{"compound": "Hf2Zr4In3N3", "space_group": "C2/c", "method": "r2SCAN meta-GGA", "energy above the convex hull [meV atom⁻¹]": 0.0, "crystal binding energy relative to isolated atoms [eV atom⁻¹]": 5.95, "DOS(EF) [per eV per atom]": 0.38, "band value of the electronic specific heat coefficient [mJ/(mol K²)]": 10.9, "ρ_calc [g/cc]": 8.90, "DFT+SOC formation energy [eV atom⁻¹]": -1.199}
{"compound": "Nb3NiB7", "space_group": "Cmcm", "method": "r2SCAN meta-GGA", "energy above the convex hull [meV atom⁻¹]": 95, "crystal binding energy relative to isolated atoms [eV atom⁻¹]": 6.71, "DOS(EF) [per eV per atom]": 0.33, "band value of the electronic specific heat coefficient [mJ/(mol K²)]": 8.7, "ρ_calc [g/cc]": 6.83}
{"compound": "YMnCuSi₂", "space_group": "I-4m2, #119", "method": "r2SCAN meta-GGA", "energy above the convex hull [meV atom⁻¹]": 22, "crystal binding energy relative to isolated atoms [eV atom⁻¹]": 4.72, "DOS(EF) [per eV per atom]": 0.47, "band value of the electronic specific heat coefficient [mJ/(mol K²)]": 5.55, "ρ_calc [g/cc]": 5.38}
{"compound": "Y₆BiAs₃P₂", "space_group": "C2/m, #12", "method": "r2SCAN+rVV10", "energy above the convex hull [meV atom⁻¹]": 41, "crystal binding energy relative to isolated atoms [eV atom⁻¹]": 5.43, "DOS(EF) [per eV per atom]": 0.10, "band value of the electronic specific heat coefficient [mJ/(mol K²)]": 2.9, "ρ_calc [g/cc]": 5.71, "DFT+SOC formation energy [eV atom⁻¹]": -1.693}
{"compound": "La₃Cu₄Zn₇", "space_group": "C2/m, #12", "method": "r2SCAN meta-GGA", "energy above the convex hull [meV atom⁻¹]": 42, "crystal binding energy relative to isolated atoms [eV atom⁻¹]": 2.97, "DOS(EF) [per eV per atom]": 0.49, "band value of the electronic specific heat coefficient [mJ/(mol K²)]": 16.2, "ρ_calc [g/cc]": 7.32}
{"compound": "LaTiTeO6", "space_group": "P312", "method": "r2SCAN meta-GGA", "energy above the convex hull [meV atom⁻¹]": 112, "crystal binding energy relative to isolated atoms [eV atom⁻¹]": 5.65, "DOS(EF) [per eV per atom]": 0.18, "band value of the electronic specific heat coefficient [mJ/(mol K²)]": 3.69, "ρ_calc [g/cc]": 5.44, "DFT+SOC formation energy [eV atom⁻¹]": -2.540}
{"compound": "BaMg₆Ag₂", "space_group": "P4/mmm, #123", "method": "r2SCAN meta-GGA", "energy above the convex hull [meV atom⁻¹]": 46, "crystal binding energy relative to isolated atoms [eV atom⁻¹]": 2.12, "DOS(EF) [per eV per atom]": 0.46, "band value of the electronic specific heat coefficient [mJ/(mol K²)]": 9.81, "ρ_calc [g/cc]": 3.70}
{"compound": "YInGe₂", "space_group": "P4/mmm, #123", "method": "r2SCAN meta-GGA", "energy above the convex hull [meV atom⁻¹]": 101, "crystal binding energy relative to isolated atoms [eV atom⁻¹]": 3.99, "DOS(EF) [per eV per atom]": 0.45, "band value of the electronic specific heat coefficient [mJ/(mol K²)]": 4.20, "ρ_calc [g/cc]": 6.77}
{"compound": "V₂Fe₄GeSi", "space_group": "P4/mmm, #123", "method": "r2SCAN meta-GGA", "energy above the convex hull [meV atom⁻¹]": 36, "crystal binding energy relative to isolated atoms [eV atom⁻¹]": 4.82, "DOS(EF) [per eV per atom]": 0.35, "band value of the electronic specific heat coefficient [mJ/(mol K²)]": 6.48, "ρ_calc [g/cc]": 7.68}
{"compound": "Ti₄GaAlC₂", "space_group": "P-6m2, #187", "method": "r2SCAN meta-GGA", "energy above the convex hull [meV atom⁻¹]": 0.0, "crystal binding energy relative to isolated atoms [eV atom⁻¹]": 5.87, "DOS(EF) [per eV per atom]": 0.31, "band value of the electronic specific heat coefficient [mJ/(mol K²)]": 5.92, "ρ_calc [g/cc]": 4.72}
{"compound": "Sc6PdZn3", "space_group": "P21/m", "method": "r2SCAN meta-GGA", "energy above the convex hull [meV atom⁻¹]": 67, "crystal binding energy relative to isolated atoms [eV atom⁻¹]": 3.65, "DOS(EF) [per eV per atom]": 0.72, "band value of the electronic specific heat coefficient [mJ/(mol K²)]": 17.0, "ρ_calc [g/cc]": 4.88}
{"compound": "Ir7Zn", "space_group": "Fm-3m", "method": "r2SCAN meta-GGA", "energy above the convex hull [meV atom⁻¹]": 16, "crystal binding energy relative to isolated atoms [eV atom⁻¹]": 6.46, "DOS(EF) [per eV per atom]": 0.75, "band value of the electronic specific heat coefficient [mJ/(mol K²)]": 14.24, "ρ_calc [g/cc]": 20.74, "DFT+SOC formation energy [eV atom⁻¹]": -0.055}
{"compound": "Ti4NbCo", "space_group": "P4/mmm", "method": "r2SCAN meta-GGA", "energy above the convex hull [meV atom⁻¹]": 71, "crystal binding energy relative to isolated atoms [eV atom⁻¹]": 5.05, "DOS(EF) [per eV per atom]": 1.11, "band value of the electronic specific heat coefficient [mJ/(mol K²)]": 15.72, "ρ_calc [g/cc]": 5.92}
{"compound": "TiMn₂Pt₉", "space_group": "P4/mmm, #123", "method": "r2SCAN meta-GGA", "energy above the convex hull [meV atom⁻¹]": 5, "crystal binding energy relative to isolated atoms [eV atom⁻¹]": 5.85, "DOS(EF) [per eV per atom]": 0.80, "band value of the electronic specific heat coefficient [mJ/(mol K²)]": 22.6, "ρ_calc [g/cc]": 17.66, "DFT+SOC formation energy [eV atom⁻¹]": -0.643}
{"compound": "Ni₂Al", "space_group": "Pnma, #62", "method": "r2SCAN meta-GGA", "energy above the convex hull [meV atom⁻¹]": 86, "crystal binding energy relative to isolated atoms [eV atom⁻¹]": 4.73, "DOS(EF) [per eV per atom]": 0.57, "band value of the electronic specific heat coefficient [mJ/(mol K²)]": 4.05, "ρ_calc [g/cc]": 7.08}
{"compound": "Ca₄Cu₂Au₅", "space_group": "P2/m, #10", "method": "r2SCAN meta-GGA", "energy above the convex hull [meV atom⁻¹]": 70, "crystal binding energy relative to isolated atoms [eV atom⁻¹]": 3.63, "DOS(EF) [per eV per atom]": 0.32, "band value of the electronic specific heat coefficient [mJ/(mol K²)]": 8.1, "ρ_calc [g/cc]": 8.76, "DFT+SOC formation energy [eV atom⁻¹]": -0.611}
{"compound": "CaPt2In5", "space_group": "Immm", "method": "r2SCAN meta-GGA", "energy above the convex hull [meV atom⁻¹]": 79, "crystal binding energy relative to isolated atoms [eV atom⁻¹]": 3.76, "DOS(EF) [per eV per atom]": 0.29, "band value of the electronic specific heat coefficient [mJ/(mol K²)]": 5.44, "ρ_calc [g/cc]": 9.10, "DFT+SOC formation energy [eV atom⁻¹]": -0.566}
{"compound": "La4AsPTe2", "space_group": "P2/m", "method": "r2SCAN+rVV10", "energy above the convex hull [meV atom⁻¹]": 0.0, "crystal binding energy relative to isolated atoms [eV atom⁻¹]": 5.48, "DOS(EF) [per eV per atom]": 0.44, "band value of the electronic specific heat coefficient [mJ/(mol K²)]": 8.24, "ρ_calc [g/cc]": 6.14, "DFT+SOC formation energy [eV atom⁻¹]": -1.907}
{"compound": "Zr₂Ti₄In₃N₃", "space_group": "C2/c, #15", "method": "r2SCAN meta-GGA", "energy above the convex hull [meV atom⁻¹]": 17, "crystal binding energy relative to isolated atoms [eV atom⁻¹]": 5.50, "DOS(EF) [per eV per atom]": 0.47, "band value of the electronic specific heat coefficient [mJ/(mol K²)]": 13.2, "ρ_calc [g/cc]": 6.87}
{"compound": "Mg₅Sn₂", "space_group": "Ibam, #72", "method": "r2SCAN meta-GGA", "energy above the convex hull [meV atom⁻¹]": 85, "crystal binding energy relative to isolated atoms [eV atom⁻¹]": 2.29, "DOS(EF) [per eV per atom]": 0.36, "band value of the electronic specific heat coefficient [mJ/(mol K²)]": 5.95, "ρ_calc [g/cc]": 3.69, "DFT+SOC formation energy [eV atom⁻¹]": -0.138}
{"compound": "K₂CrCl₄", "space_group": "I4/mmm, #139", "method": "r2SCAN+U+rVV10", "energy above the convex hull [meV atom⁻¹]": 21, "DOS(EF) [per eV per atom]": 0.10, "band value of the electronic specific heat coefficient [mJ/(mol K²)]": 1.68, "ρ_calc [g/cc]": 2.42}
{"compound": "Ca₂Rh₃IrGe₄", "space_group": "P-4m2, #115", "method": "r2SCAN meta-GGA", "energy above the convex hull [meV atom⁻¹]": 0.0, "crystal binding energy relative to isolated atoms [eV atom⁻¹]": 5.15, "DOS(EF) [per eV per atom]": 0.27, "band value of the electronic specific heat coefficient [mJ/(mol K²)]": 6.3, "ρ_calc [g/cc]": 8.09, "DFT+SOC formation energy [eV atom⁻¹]": -0.831}
{"compound": "SrAg9Al2", "space_group": "I41/amd", "method": "r2SCAN meta-GGA", "energy above the convex hull [meV atom⁻¹]": 19, "crystal binding energy relative to isolated atoms [eV atom⁻¹]": 3.03, "DOS(EF) [per eV per atom]": 0.34, "band value of the electronic specific heat coefficient [mJ/(mol K²)]": 9.6, "ρ_calc [g/cc]": 8.05}
{"compound": "La3Ag", "space_group": "Imm2", "method": "r2SCAN meta-GGA", "energy above the convex hull [meV atom⁻¹]": 28, "crystal binding energy relative to isolated atoms [eV atom⁻¹]": 3.77, "DOS(EF) [per eV per atom]": 0.94, "band value of the electronic specific heat coefficient [mJ/(mol K²)]": 8.84, "ρ_calc [g/cc]": 6.79}